Computed values

According to r²SCAN with the gap of HSE06, with independent particles, sulvanite-type copper tantalum telluride has a n_max at 1310 nm of 3.05.